r²SCAN gives Au3Pd2Np [Imm2, no. 44] a product of resistivity and electron mean free path along the least favourable axis of 42.3 ×10⁻¹⁶ Ω m².